Cd4HgS2Se3 (R3m)
functional: DFT (PBEsol)
unit-cell volume (hexagonal axes): 809.4 Å³
number of atoms in the cell: 30

BaPdSi3 (I4mm)
functional: hybrid DFT (HSE06)
cell volume (Z = 2): 196.6 Å³

Nb5B2Si T2 phase
functional: SevenNet-l3i5 (machine-learned potential)
volume of the unit cell (32 atoms): 461.2 Å³
volume per atom: 14.41 Å³

AgCu2Sn (F-43m)
functional: PW91
unit cell volume: 264.0 Å³
number of formula units Z: 4
volume per atom: 16.50 Å³

ZrO2 (Pnma)
functional: DFT (PBEsol)
conventional cell volume: 170.4 Å³
number of formula units Z: 4

AgSbTeO6 (P-31c)
functional: r2SCANh
cell volume (Z = 2): 247.5 Å³
volume per atom: 13.75 Å³

Li13Ni9O22 (P-1)
functional: DFT (r2SCAN)
volume of the unit cell: 355.5 Å³
number of formula units Z: 1

rhombohedral KNbO3 (R3m)
functional: hybrid DFT (HSE06)
conventional cell volume (hexagonal axes, 15 atoms): 194.5 Å³

zinc-blende GaN (F-43m)
functional: MS2
cell volume: 89.19 Å³
number of atoms in the cell: 8

Zn3Hg3Se2S4 (Cm)
functional: DFT (r2SCAN)
volume of the unit cell (Z = 2): 568.6 Å³

Hf2CoIr2CuGa2 (P-4m2)
functional: DFT (r2SCAN)
unit cell volume: 120.7 Å³
number of atoms in the cell: 8

RbLiTe (P4/nmm)
functional: r2SCAN+rVV10
unit cell volume: 190.9 Å³
number of formula units Z: 2

Ca3Mg3N4 (P2/m)
functional: DFT (PBEsol)
unit cell volume: 157.6 Å³
number of formula units Z: 1
volume per atom: 15.76 Å³

cubic Laves phase CaIr2
functional: PET-OMAD-S (machine-learned potential)
unit cell volume: 419.2 Å³
number of formula units Z: 8

Ho2TaNbC4 (Imma)
functional: DFT (r2SCAN)
volume of the unit cell (32 atoms): 417.0 Å³
volume per atom: 13.03 Å³

Pd5Cd2In (I4/mmm)
functional: r2SCAN+rVV10
unit cell volume (Z = 2): 258.9 Å³

K2Zn(CN)4 (Fd-3m)
functional: revPBE
volume of the unit cell (Z = 8): 2180 Å³

Li2PtSi (F-43m)
functional: DFT (r2SCAN)
unit cell volume (16 atoms): 202.2 Å³
volume per atom: 12.64 Å³

pyroxene-type BiGaO3
functional: DFT (r2SCAN)
cell volume V: 278.4 Å³
number of formula units Z: 4

Cs3Rb2AuBi2 (R-3m)
functional: DFT (LDA)
cell volume V (hexagonal axes, Z = 3): 962.5 Å³

Rb2NiMnCl6 (R-3m)
functional: r2SCAN+U+rVV10
unit cell volume (hexagonal axes): 1474 Å³
number of atoms in the cell: 60

Hf2TiCN2 (P3m1)
functional: DFT (PBEsol)
conventional cell volume: 66.07 Å³
number of formula units Z: 1

thenardite (Na2SO4)
functional: DFT (r2SCAN)
cell volume (Z = 8): 698.9 Å³

AlTa3 (Immm)
functional: MS1
volume of the conventional unit cell (Z = 2): 138.2 Å³
volume per atom: 17.28 Å³

LiTaRuPb (F-43m)
functional: rMS-RPBEl
cell volume V: 259.6 Å³
number of atoms in the cell: 16

CdCuAl4O8 (F-43m)
functional: MACE-MPA-0 (machine-learned potential)
volume of the unit cell: 578.6 Å³
number of formula units Z: 4

Co2ZnGe (P4/mmm)
functional: DFT (r2SCAN)
cell volume V (Z = 1): 45.92 Å³

B2AsSb (R3m)
functional: hybrid DFT (HSE06)
unit-cell volume (hexagonal axes, 24 atoms): 377.3 Å³

Fe4RuCoAl6 (Cmmm)
functional: PET-OMat-S (machine-learned potential)
conventional cell volume: 293.2 Å³
number of formula units Z: 2

LuBiO4 (P2_1/c)
functional: DFT (r2SCAN)
conventional cell volume: 313.6 Å³
number of atoms in the cell: 24

Sc2HfZrIr2Co2 (P-4m2)
functional: DFT (PBEsol)
unit cell volume (8 atoms): 127.4 Å³
volume per atom: 15.92 Å³

RbMgBO3 (P63/mmc)
functional: MACE-MPA-0 (machine-learned potential)
unit cell volume (Z = 2): 144.6 Å³